Simulation summary

With HSE06 hybrid DFT, we obtain for KSr3SiCl3 (Pm-3m) a computed direct gap Eg^dir of 0.60 eV.
With PET-OMAD, anharmonic (SCPH), static frequency at 300 K (on a structure that the potential relaxed and DFT didn't), we obtain for Na5LiBi2 (Pmm2) (temperature: 300) a lowest static optical phonon frequency at Γ (SCPH, ML potential, 300 K) of 48 cm⁻¹.